{"compound": "YAH (AlYO₃)", "method": "DFT (PBE)", "total (electronic + ionic) dielectric constant": 16, "observed": "AlYO3 (Pnma): static permittivity = 16 (298 K)"}
{"compound": "BiZr₆Sb", "space_group": "#200", "method": "r2SCAN meta-GGA", "volume [Å³ per atom]": 23}